First-principles data

| Crystal | Space group | Case | Functional | SCPH phonon free energy at 300 K using a machine-learned potential corrected to r2SCAN [meV/atom] | Vibrational entropy at 300 K from SCPH with an r2SCAN-corrected machine-learning potential [J/(mol K)] | Dynamical stabilization temperature (SCPH, r2SCAN-corrected potential) [K] |
|---|---|---|---|---|---|---|
| RbCaSb | P4/nmm | temperature: 300 | self-consistent phonons (a learned potential corrected by r2SCAN+rVV10, on DFT's structure as the potential relaxed it when warm) | -64.3 | 138.6 | 0.0 |